DFT results

PbMn$_4$Sb$_3$ (space group No. 187) | DFT-r2SCAN | self-consistent r2SCAN anisotropy field 5.5 T | magnetic hardness parameter κ (self-consistent r2SCAN) 1.68 | theoretical limit of the maximum energy product (self-consistent r2SCAN) 190 kJ/m³ | r²SCAN-calculated μ_0M_s 0.98 T